Formula  Symmetry  Method  Result
tetragonal Pt4GaSi  P4/mmm  DFT (r2SCAN)  partial DOS of Pt 5d states at E_F per eV and Pt atom 0.085; partial DOS of Ga 4s states at E_F per eV and Ga atom 0.029; partial DOS of Ga 4p states at E_F per eV and Ga atom 0.11; partial DOS of Si 3p states at E_F per eV and Si atom 0.16
monoclinic Sc2Ti4Cu3N3  C2/c  DFT (r2SCAN)  partial DOS of Sc 3d states at E_F per eV and Sc atom 0.70; partial DOS of Ti 3d states at E_F per eV and Ti atom 0.95; partial DOS of Cu 3d states at E_F per eV and Cu atom 0.19; partial DOS of N 2p states at E_F per eV and N atom 0.095
orthorhombic Ag4SeF2  Fdd2  DFT (r2SCAN)  partial DOS of Ag 4d states at E_F per eV and Ag atom 0.006; partial DOS of Se 4p states at E_F per eV and Se atom 0.032; partial DOS of F 2p states at E_F per eV and F atom 0.002
tetragonal Zr2Rh5GaB2  P4/mbm  DFT (r2SCAN)  partial DOS of Zr 4d states at E_F per eV and Zr atom 0.58; partial DOS of Rh 4d states at E_F per eV and Rh atom 0.35; partial DOS of Ga 4s states at E_F per eV and Ga atom 0.035; partial DOS of Ga 4p states at E_F per eV and Ga atom 0.13; partial DOS of B 2p states at E_F per eV and B atom 0.13
rhombohedral BaPt2CuZn4  R-3m  DFT (r2SCAN)  partial DOS of Ba 5d states at E_F per eV and Ba atom 1.33; partial DOS of Pt 5d states at E_F per eV and Pt atom 0.31; partial DOS of Cu 3d states at E_F per eV and Cu atom 0.071; partial DOS of Zn 3d states at E_F per eV and Zn atom 0.010
hexagonal CaAg3Al2  P6/mmm  DFT (r2SCAN)  partial DOS of Ca 3d states at E_F per eV and Ca atom 0.50; partial DOS of Ag 4d states at E_F per eV and Ag atom 0.047; partial DOS of Al 3p states at E_F per eV and Al atom 0.42
Sb11S18  P1  r2SCAN+rVV10  partial DOS of Sb 5s states at E_F per eV and Sb atom 0.11; partial DOS of Sb 5p states at E_F per eV and Sb atom 0.049; partial DOS of S 3p states at E_F per eV and S atom 0.21
monoclinic Fe2AsSe3  Pm  DFT (r2SCAN)  partial DOS of Fe 3d states at E_F per eV and Fe atom 0.093; partial DOS of As 4s states at E_F per eV and As atom 0.001; partial DOS of As 4p states at E_F per eV and As atom 0.042; partial DOS of Se 4p states at E_F per eV and Se atom 0.045